Within HSE06, GaO$_3$Si [P-31m, trigonal] is found to have a volume of the conventional unit cell of 114.5 Å³, a number of formula units Z of 2 and a volume per atom of 11.45 Å³.
LaNiSn [P63/mmc] was studied in rMS-RPBEl, where its unit cell volume (Z = 2) equals 143.1 Å³ and its volume per atom equals 23.84 Å³.
BeCa$_6$La$_{14}$O$_{42}$Sn$_7$ [R3, rhombohedral] was studied in HSE06, where its cell volume (hexagonal axes, Z = 3) equals 3005 Å³ and its volume per atom equals 14.31 Å³.
Be$_3$Cd$_2$S$_2$Te$_3$ [R3m, rhombohedral] was studied in r²SCAN+rVV10, where its cell volume V (hexagonal axes) equals 705.2 Å³ and its number of atoms in the cell equals 30.
Within r²SCAN, AlAs$_3$Ga$_3$Sb [P3m1, trigonal] is found to have a unit cell volume of 194.4 Å³ and a number of formula units Z of 1.
hafnium platinum nickel germanide (Hf$_2$PtNiGe$_2$) [P-4m2, tetragonal] was studied in PBEsol, where its unit-cell volume equals 105.8 Å³ and its number of formula units Z equals 1.
Within PBEsol, SbTeS [C2/m] is found to have a unit cell volume (Z = 4) of 363.7 Å³.
Within PBEsol, ordered LaAl$_{0.25}$Ga$_{0.75}$ [Cm, monoclinic] is found to have a cell volume (16 atoms) of 430.2 Å³ and a volume per atom of 26.89 Å³.
ordered MgCl$_{1.5}$Br$_{0.5}$ [P3m1, trigonal] was studied in r²SCAN+D3(BJ), where its unit-cell volume (6 atoms) equals 137.8 Å³ and its volume per atom equals 22.97 Å³.
zirconium osmium silicide (Zr$_6$Os$_7$Si$_5$) [Imm2, orthorhombic] was studied in PBE, where its unit cell volume (Z = 2) equals 588.2 Å³.
Within rev-vdW-DF2, zinc tin fluoride (ZnSnF$_6$) [R-3, rhombohedral] is found to have a volume of the unit cell (hexagonal axes) of 320.9 Å³ and a number of atoms in the cell of 24.
normal spinel In$_2$MgS$_4$ was studied in r²SCAN, where its volume of the conventional unit cell equals 1261 Å³ and its number of atoms in the cell equals 56.
the Sr-Pb-Bi compound SrPb$_2$Bi$_2$ [R-3m, rhombohedral] was studied in r²SCAN+rVV10, where its cell volume V (hexagonal axes) equals 539.0 Å³, its number of formula units Z equals 3 and its volume per atom equals 35.93 Å³.
Within PBEsol, the Ca-Au-Zn compound Ca$_2$Au$_3$Zn$_6$ [P-62m, hexagonal] is found to have a cell volume of 206.9 Å³ and a number of formula units Z of 1.
Within r²SCAN, tantalum antimonide (TaSb$_2$) [I4/mmm, tetragonal] is found to have a cell volume of 128.5 Å³ and a number of atoms in the cell of 6.
silver nickel chloride (Ag$_2$NiCl$_4$) [Cmmm, orthorhombic] was studied in r²SCAN+U, where its unit-cell volume equals 321.9 Å³, its number of formula units Z equals 2 and its volume per atom equals 22.99 Å³.
Within PBEsol, molybdenum aluminum carbide (Mo$_2$Al$_2$C) [P6$_3$/mmc, hexagonal] is found to have a volume of the conventional unit cell (10 atoms) of 143.6 Å³.
Within LDA, BIn$_3$N$_4$ [P3m1, trigonal] is found to have a unit cell volume (Z = 1) of 103.9 Å³.
indium gallium aluminum arsenide (In$_2$Ga$_2$AlAs$_5$) [Imm2, orthorhombic] was studied in r²SCAN, where its unit-cell volume equals 498.3 Å³, its number of atoms in the cell equals 20 and its volume per atom equals 24.92 Å³.
Within r²SCAN, Zr2Ti2C3 [C2/m] is found to have a volume of the conventional unit cell of 187.6 Å³ and a number of atoms in the cell of 14.
Within HSEsol, magnesium mercury cadmium sulfide (MgHgCd$_2$S$_4$) [I-42m, tetragonal] is found to have a cell volume V of 385.6 Å³ and a number of formula units Z of 2.
Within r²SCAN, Th4CSe3 [Cmmm] is found to have a cell volume V (16 atoms) of 396.6 Å³.
Within PBE, the Ta-Mo compound TaMo$_2$ [P-3m1, trigonal] is found to have a cell volume (3 atoms) of 49.68 Å³.
Within r²SCAN, CrLaOSe [P4/nmm, tetragonal] is found to have a conventional cell volume of 152.4 Å³, a number of atoms in the cell of 8 and a volume per atom of 19.05 Å³.